Simulation summary

We ran PBEsol on B1 ScS (+2.25% uniaxial strain along [110]) and found that its electron mean free path λ (300 K) is 2.977 nm.